First-principles data

[DFT (r2SCAN)] Zr3Pd4Bi4 [Pm]: plasma frequency = 1.91 eV, rms Fermi velocity = 3.22 ×10⁵ m/s, resistivity times mean free path = 45.6 ×10⁻¹⁶ Ω m², lowest plasma frequency = 1.22 eV, highest plasma frequency = 2.32 eV, resistivity times mean free path along best axis = 32.1 ×10⁻¹⁶ Ω m²
[DFT (r2SCAN)] tetragonal thorium palladium silicide (ThPd2Si2) [I4/mmm, tetragonal]: highest mode slope = 6.3 cm-1/GPa, highest mode Gruneisen parameter = 2.32, least Gruneisen parameter of modes from 50 cm-1 = 1.75, bulk modulus = 155 GPa
[DFT (r2SCAN)] full-Heusler AlNbFe2, at 600 K: frequency below which heat is carried in 100 nm grains (50%) = 167 cm-1, frequency below which heat is carried in 100 nm grains (90%) = 283 cm-1
[DFT (r2SCAN)] LaCuSb [P-6m2]: reflectance (450 nm) = 39 %, reflectance (550 nm) = 37 %, reflectance (633 nm) = 46 %, reflectance (650 nm) = 48 %
[DFT-PBEsol] tetragonal tungsten molybdenum carbide (W4MoC4) [I4/m, tetragonal]: formation energy = 0.1 eV per atom
[DFT (r2SCAN)] rhombohedral Zr3N2Se2 [R-3m, rhombohedral]: density = 6.31 g/cm³, energy above competing phases = 155 meV/atom, cohesive energy = 6.18 eV/atom, states at Fermi level = 0.26 per eV per atom
[r2SCAN+rVV10] Pm-3m NdZn(110) on Pnnm Ti2Se(100): work of separation = 2.20 J/m², shortest distance across = 2.60 Å, contact potential = -0.46 eV
[DFT (r2SCAN)] orthorhombic magnesium iridium silicide (MgIr2Si) [Cmcm, orthorhombic]: interband ε2 (3 eV) = 11, interband ε2 (5 eV) = 9.6
[r2SCAN+rVV10] a-Si2N2O (remark: a learned potential made the glass): Cahill-Pohl minimum thermal conductivity at 300 K = 1.5 W/(m K), Cahill-Pohl minimum thermal conductivity at high temperature = 2.1 W/(m K), longitudinal speed of sound = 8.99 km/s, transverse speed of sound = 5.19 km/s
[HSE12] tetragonal tantalum ruthenium germanide (Ta2RuGe2) [P4/mbm, tetragonal]: volume = 16 Å³ per atom
[DFT (r2SCAN)] rhombohedral indium nitride (In5N4) [R-3m, rhombohedral], on the lattice of Sc5N4: density of states within about 0.2 eV of the Fermi level = 0.062 states/eV per atom
[Boltzmann equation in r2SCAN] monoclinic lutetium sulfide (LuS2) [C2/m, monoclinic], temperature: 300: mean lattice thermal conductivity at 300 K by the Boltzmann equation in r2SCAN = 4.81 W/(m K), lattice thermal conductivity in r2SCAN at 300 K in the worst direction = 1.41 W/(m K), ratio of the lattice thermal conductivity in r2SCAN at 300 K in the best direction to that in the worst = 4.7, mean width of the phonons, as a share of their frequency, in r2SCAN at 300 K = 1.8 %, share of the lattice thermal conductivity that is tunnelling between modes at 300 K by the Boltzmann equation in r2SCAN = 2.58 %
[r2SCAN with spin–orbit coupling] orthorhombic Al2BaTe2Se2 [Cccm, orthorhombic]: valence spin splitting = 0.00 meV, valence spin splitting coefficient α = 0.00 eV Å, conduction spin splitting = 0.00 meV, conduction spin splitting coefficient α = 0.00 eV Å
[hybrid DFT (HSE06)] rhombohedral lithium protactinium selenide (Li3Pa3Se8) [R-3m, rhombohedral]: sizes of the largest moments within atomic spheres (Pa) = 0.85 μB
[DFT (r2SCAN)] cubic intermetallic NiPdCuAl [F-43m, cubic]: calculated band gap = 0.0 eV
[DFT (r2SCAN)] Y3Ir2Zn9 [Immm]: electrons per atom (filled shells, Y 4d) = 2.6, band centre from the Fermi level (filled shells, Y 4d) = -2.32 eV, electrons per atom (filled shells, Ir 5d) = 8.4, band centre from the Fermi level (filled shells, Ir 5d) = -2.47 eV, electrons per atom (filled shells, Zn 3d) = 9.9, band centre from the Fermi level (filled shells, Zn 3d) = -7.41 eV
[r2SCAN+rVV10, from the Fermi surface] orthorhombic erbium gallium silicide (Er15Ga2Si14) [Pmma, orthorhombic]: mean plasma frequency = 3.39 eV
[r2SCAN+rVV10] 1T-tantalum ditelluride [P-3m1, trigonal]: barrier to sliding = 2.23 meV/Å², barrier to sliding, at the harder gap if there are two = 2.23 meV/Å²
[DFT (r2SCAN)] orthorhombic intermetallic BaSr3 [Pmmm, orthorhombic]: bulk over shear modulus = 2.10, longitudinal sound speed = 2.52 km/s, transverse sound speed = 1.36 km/s, mean sound speed = 1.51 km/s, Debye temperature = 116 K, minimum lattice thermal conductivity = 0.19 W/(m K)
[DFT (r2SCAN)] tetragonal Ni2PrB2C [I4/mmm, tetragonal]: states at the Fermi level = 0.35 per eV per atom
[r2SCAN+rVV10] LaH2(111) deposited on Ta3AlC2(0001): work of separation = 2.58 J/m², shortest distance across = 1.86 Å, contact potential = -2.58 eV
[hybrid DFT (HSE06)] tetragonal intermetallic V5Mn4Cu [P4/mmm, tetragonal], at 9 GPa: density of states within about 0.2 eV of the Fermi level = 0.279 states/eV per atom
[DFT (r2SCAN)] tetragonal intermetallic Ta2VRu [P4/mmm, tetragonal]: states at Fermi level with spin-orbit coupling = 0.50 per eV per atom, cohesive energy with spin-orbit coupling = 6.79 eV/atom
[r2SCAN+rVV10] BaSrAu3Al4As [Pmm2], 1 + 1 superlattice: density of states within about 0.4 eV of the Fermi level = 0.444 states/eV per atom
[DFT (r2SCAN)] tetragonal zirconium gallium germanide (ZrGa2Ge) [I4/mmm, tetragonal]: shear modulus = 37.9 GPa, Young's modulus = 101 GPa, Poisson ratio = 0.34, density = 7.26 g/cm³, hydrostatic bulk modulus = 99.8 GPa, universal anisotropy index = 1.8
[DFT (r2SCAN)] monoclinic intermetallic Hf2Zn2Ga [C2/m, monoclinic]: absorption of a small sphere in water (400 to 700 nm) = 17 μm²/μm³, absorption of a small sphere in water (700 to 1350 nm) = 5.6 μm²/μm³
[DFT (r2SCAN)] Sr2P2S6 [P21/c]: elastic constant (C46) = -2.3 GPa
[DFT (r2SCAN)] rhombohedral intermetallic Ni9Pt7 [R-3m, rhombohedral]: density = 15.01 g/cm³, energy above competing phases = 49 meV/atom, cohesive energy = 5.18 eV/atom, states at Fermi level = 0.67 per eV per atom
[r2SCAN+rVV10] monoclinic Sc2Tl2TeS6 [C2/m, monoclinic]: field gradient Vzz (Te) = -5.54 ×10²¹ V/m², field gradient's asymmetry (Te) = 0.06
[DFT (r2SCAN)] orthorhombic scandium hafnium nitride (Sc2HfN3) [Immm, orthorhombic], temperature: 300 (remark: without scattering by electrons; metallic, and in good metals electrons carry most of the heat; the lattice part leaves out scattering by electrons, so may be too high): lattice thermal conductivity in its best direction at 300 K by the Boltzmann equation in r2SCAN = 31.35 W/(m K), mean lattice thermal conductivity with one isotope of each element at 300 K by the Boltzmann equation in r2SCAN = 25.25 W/(m K), lattice thermal conductivity along a at 300 K by the Boltzmann equation in r2SCAN = 31.35 W/(m K), lattice thermal conductivity along b at 300 K by the Boltzmann equation in r2SCAN = 21.01 W/(m K), lattice thermal conductivity along c at 300 K by the Boltzmann equation in r2SCAN = 22.36 W/(m K)
[r2SCAN+rVV10] P4/mmm CoPt(101) on Cmce KO(110) (remark: this method failed a lab check: work of separation): work of separation = 0.96 J/m²
[hybrid DFT (HSE06)] cubic sodium lithium nickel fluoride (NaLi3Ni4F12) [Im-3, cubic]: calculated band gap = 6.4 eV